First-principles data

[r2SCAN] ZrNiCd (P-62m): total magnetic moment = 0.00 μB per formula unit
[optB88-vdW] 2Ha-tantalum(IV) selenide: total magnetic moment = 0.00 μB per formula unit
[r2SCAN] Sc6AsSe3 (P21/m): total magnetic moment = 0.00 μB per formula unit
[r2SCAN] TiCoBi (F-43m): total magnetic moment = 0.00 μB per formula unit